Computed values

| Formula | Space group | Method | Mean bond length between the Hg site and its 4 nearest neighbours [Å] |
|---|---|---|---|
| MgHg2CoO4 | Cm | PBEsol | 2.252 |